orthorhombic CsAuCdSe$_{2}$ (No. 67)
functional: r2SCAN
longest Cd–neighbour distance in the first coordination sphere: 2.705 angstrom

trigonal Co$_{3}$CuInBi (No. 156)
functional: PBEsol+DMFT
largest screened d-shell local moment in the paramagnetic phase: 0.424 μ_B
max. d-shell μ$_{inst}$: 1.415 μ_B
m*/m$_{band}$: 1.764

Mn7Pd9 (I4/mmm), dilute Cu solute
functional: r2SCAN
remark: it replaces Pd; with a chemical potential of -0.35 eV for the replaced atom
heat of solution with respect to the pure elemental solute: -0.22 eV

LaAc2ThBi4 (P2/m)
functional: r2SCAN+rVV10
unscreened plasma energy of the conduction electrons: 2.98 eV
lowest plasmon energy: 0.79 eV
width of the transparent region above the plasmon frequency: 0.33 eV
fraction of incident sunlight absorbed by an opaque specimen: 62 %
daylight transmission at 10 nm thickness: 36 %
spectral extent of optical hyperbolicity: 0.00 eV